Within r2SCAN+D3, cubic Laves phase Al2Y is found to have a unit cell volume of 476.9 Å³ and a number of formula units Z of 8.
Within DFT-r2SCAN, Ag3AuTe2 [I4132] is found to have a unit cell volume of 1145 Å³ and a number of formula units Z of 8.